DFT results

delta-AuSn (P6_3/mmc)
functional: r²SCAN
density: 11.39 g/cm^3
energy relative to competing phases: -33 meV atom⁻¹
cohesive energy: 3.47 eV atom⁻¹
N(EF): 0.32 per eV per atom
expt.: density = 11.833 g/cm³ (287.8 K, specific gravity of alloy at this composition)

Ba2 Mo1 O6 Y1 (C2/m)
functional: r²SCAN+U
density: 6.20 g/cm^3

beta-NaFeO2-type MgSnN2
functional: r²SCAN+rVV10
density: 5.13 g/cm^3
energy relative to competing phases: -141 meV atom⁻¹
cohesive energy: 4.28 eV atom⁻¹

amorphous Ti60Ta40 oxide
functional: r²SCAN+rVV10
remark: a learned potential made the glass
density: 5.652 g/cm^3
Young's modulus: 98.198 GPa
average coordination number of the cations: 5.564
average bond distance: 1.943 angstrom
formation energy per atom: -3.161 eV atom⁻¹

a-Ge0.41Si0.25Se0.29S0.05
functional: r²SCAN+rVV10
remark: a learned potential made the glass
density: 4.128 g/cm^3
Young's modulus: 51.154 GPa
mean coordination: 3.317
average bond distance: 2.403 angstrom
formation energy per atom: -0.064 eV atom⁻¹

α-BiB3O6
functional: r²SCAN
density: 4.93 g/cm^3
energy relative to competing phases: 12 meV atom⁻¹
cohesive energy: 6.09 eV atom⁻¹
expt.: density = 4.9 g/cm³

LaSeS (P21/c)
functional: r²SCAN
density: 5.62 g/cm^3
energy relative to competing phases: -15 meV atom⁻¹
cohesive energy: 5.23 eV atom⁻¹

Nb1 S1 Se1 (R3m), superlattice with 1/1 periodicity
functional: r²SCAN+D3(BJ)
density: 5.468 g/cm^3
mean nearest-neighbour (NN) spacing: 2.512 angstrom
cell parameter a: 3.396 angstrom
unit cell dimension c: 18.60 angstrom
mean bond length at the Se site for 3-fold coordination: 2.605 angstrom
mean bond length at the S site for 3-fold coordination: 2.465 angstrom

Cl1 H1 I2 Rb4 (Cmmm)
functional: r²SCAN
density: 2.955 g/cm^3
mean nearest-neighbour (NN) spacing: 3.251 angstrom
cell parameter a: 10.01 angstrom
cell length b: 14.28 angstrom
unit cell dimension c: 4.972 angstrom
mean bond length at the Cl site for 6-fold coordination: 3.620 angstrom

Ag1 Nb1 O5 Ti1 (P-1)
functional: r²SCAN
density: 5.11 g/cm^3
energy relative to competing phases: 41 meV atom⁻¹
cohesive energy: 6.04 eV atom⁻¹

Pd4AgHg3 (P4/mmm)
functional: r²SCAN
density: 13.77 g/cm^3
energy relative to competing phases: -2 meV atom⁻¹
N(EF): 0.24 per eV per atom

Bi1 Co1 O6 Sb1 Sr1 (Pbca)
functional: r²SCAN+U
density: 6.65 g/cm^3
energy relative to competing phases: 17 meV atom⁻¹